MACE-MPA-0 (machine-learned potential) predicts that Ti3HfSi4 (Pmmm, orthorhombic) has a volume of the unit cell of 121.9 Å³, a number of formula units Z of 1 and a volume per atom of 15.23 Å³. HSE12s gives AuHgPd2Sc2 (Amm2, orthorhombic) a unit cell volume of 217.0 Å³ and a number of atoms in the cell of 12. rVV10 gives Ta2S (P4/nmm, tetragonal) a unit cell volume of 106.9 Å³ and a number of atoms in the cell of 6. DFT-r2SCAN predicts that Ga3ZnIrRu3 (R-3m, rhombohedral) has a volume of the conventional unit cell (hexagonal axes) of 324.5 Å³ and a number of formula units Z of 3. PET-OMat-S (machine-learned potential) predicts that SiC (C2, monoclinic) has a volume of the unit cell (12 atoms) of 129.4 Å³. DFT-HSE06 predicts that Si4CSn3 (Cm, monoclinic) has a unit-cell volume (Z = 2) of 327.5 Å³ and a volume per atom of 20.47 Å³. DFT-r2SCAN gives GaRu5 (Cmmm, orthorhombic) a cell volume (Z = 2) of 165.0 Å³ and a volume per atom of 13.75 Å³. PBE+D3(BJ) predicts that ZrHfS2Se2 (Cm, monoclinic) has a cell volume V of 275.7 Å³, a number of formula units Z of 2 and a volume per atom of 22.97 Å³.